Computed values

[a calculation of effective masses (r2SCAN on HSE06's structure, without spin-orbit coupling)] CaCdO6Sn2 [R3]: hole mass in the lightest direction = 2.59 mₑ, hole mass in the heaviest direction = 4.73 mₑ, holes' distance to the next band at their edge = 0.25 eV, least vertical distance from the electrons' band to the next, near its edge, in r2SCAN = 3.22 eV, holes' least distance to the next band, among the states near their edge = 0.00 eV
[a calculation of effective masses (r2SCAN on HSE06's structure, without spin-orbit coupling)] SrPoO3 [R3c]: hole mass in the lightest direction = 0.34 mₑ, hole mass in the heaviest direction = 0.39 mₑ, holes' distance to the next band at their edge = 2.11 eV, electrons' least distance to the next band, among the states near their edge = 0.00 eV, holes' least distance to the next band, among the states near their edge = 1.97 eV
[DFT (r2SCAN)] AgS2Sb [C2]: hole mass in the lightest direction = 0.48 mₑ, hole mass in the heaviest direction = 0.89 mₑ, density-of-states mass of the holes = 1.36 mₑ, holes' distance to the next band at their edge = 0.18 eV, holes' least distance to the next band, among the states near their edge = 0.08 eV, distance from the holes' edge to the other spin's = 0.00 eV
[a calculation of effective masses (r2SCAN on HSE06's structure, without spin-orbit coupling)] BiGeO6Sb [P312]: hole mass in the lightest direction = 0.47 mₑ, hole mass in the heaviest direction = 0.79 mₑ, holes' distance to the next band at their edge = 1.49 eV, electrons' least distance to the next band, among the states near their edge = 1.55 eV, holes' least distance to the next band, among the states near their edge = 1.28 eV